According to PBEsol, TiLa3O (Pm-3m) has a cell volume (5 atoms) of 122.1 Å³ and a volume per atom of 24.41 Å³.

According to PBE, WHfN2 (P-6m2) has a cell volume (4 atoms) of 44.37 Å³.

According to PBE+D3(BJ), Tl2Ga2SSe3 (P3m1) has a unit cell volume of 212.9 Å³, a number of formula units Z of 1 and a volume per atom of 26.61 Å³.

At the SevenNet-0 (machine-learned potential) level, Sn2GeSi (P-4m2) shows a unit cell volume of 114.9 Å³ and a number of atoms in the cell of 4.

According to r²SCAN, Ru5Ni (Amm2) has a cell volume of 156.7 Å³ and a number of atoms in the cell of 12.

At the SevenNet-l3i5 (machine-learned potential) level, TiZr3C (Pm-3m) shows a cell volume V (Z = 1) of 96.61 Å³ and a volume per atom of 19.32 Å³.

At the r²SCAN level, ScHfTi5Nb (Amm2) shows a unit-cell volume (Z = 2) of 300.1 Å³.

At the SG4 level, RbMg2Hg2As3 (Pmmm) shows a unit-cell volume (Z = 1) of 204.4 Å³.

According to r²SCAN, Zn4Pt3Ir (P4/mmm) has a cell volume (Z = 1) of 112.3 Å³.

According to PBEsol, Au3Ni2Y3 (P-62m) has a conventional cell volume of 154.5 Å³ and a number of formula units Z of 1.

According to PBE, Li2F (P-3m1) has a cell volume V (Z = 1) of 36.75 Å³ and a volume per atom of 12.25 Å³.

According to PBEsol, CdYAl (P63/mmc) has a unit-cell volume (6 atoms) of 132.6 Å³.

At the MACE-MPA-0 (machine-learned potential) level, Hg2SrO3 (Immm) shows a conventional cell volume of 197.4 Å³ and a number of formula units Z of 2.

At the SOGGA11 level, Cd2HgZnSe4 (Cm) shows a cell volume of 480.5 Å³ and a number of formula units Z of 2.

According to HSEsol, ThCs2Se3 (P2_1/m) has a cell volume V (Z = 2) of 443.0 Å³.

According to r2SCAN+U, BaSr2Y2Cu2PtO10 (Cm) has a cell volume of 495.7 Å³, a number of atoms in the cell of 36 and a volume per atom of 13.77 Å³.

At the r2SCAN+rVV10 level, PdCs2BrCl5 (I4mm) shows a volume of the conventional unit cell (18 atoms) of 530.1 Å³.

At the PBE level, AlIn5N4AsP (Cm) shows a volume of the unit cell of 438.8 Å³ and a number of atoms in the cell of 24.

At the r2SCAN+rVV10 level, EuCl2 (Pnma) shows a cell volume (Z = 4) of 294.0 Å³.

According to r²SCAN, NaMo(PO4)F (C2/c) has a unit cell volume of 394.2 Å³, a number of formula units Z of 4 and a volume per atom of 12.32 Å³.

At the SevenNet-0 (machine-learned potential) level, rock-salt InAs (Fm-3m) shows a volume of the unit cell of 190.5 Å³, a number of formula units Z of 4 and a volume per atom of 23.81 Å³.

At the r²SCAN level, Cu2AtI (I-42d) shows a conventional cell volume of 460.3 Å³ and a number of formula units Z of 4.

According to PET-OMAD-S (machine-learned potential), TiCu2S3 (C2/m) has a unit cell volume of 394.3 Å³, a number of formula units Z of 4 and a volume per atom of 16.43 Å³.

At the PBEsol level, WTaTi (Imma) shows a conventional cell volume of 199.7 Å³ and a number of atoms in the cell of 12.